Calculated properties

Pt7Sb (Fm-3m, #225) was studied in PBEsol with the coupling to phonons, where its γ equals 38.64 mJ/(mol K²).